Calculated properties

RbKSb2F8 in C2, no. 5 | r2SCAN | volume of the conventional unit cell: 451.1 Å³ | number of atoms in the cell: 24
BaSrSnO4 in P4/nmm, no. 129 | HSE06 | volume of the conventional unit cell (14 atoms): 217.8 Å³ | volume per atom: 15.56 Å³